First-principles data

Br1 F1 Fe1 [C2/m] | r2SCAN+rVV10 | volume of the conventional unit cell 221.8 Å³ | number of formula units Z 4
S4 Ti3 [P3̄m1] | r2SCAN+rVV10 | volume of the conventional unit cell (7 atoms) 118.9 Å³